crystal	symmetry	case	method	maximum site-projected spin moment [Bohr magnetons]
triclinic CaReBr$_{5}$Cl	P1, no. 1	same cell size and shape as CaMnBr$_{5}$Cl	r2SCANh	2.121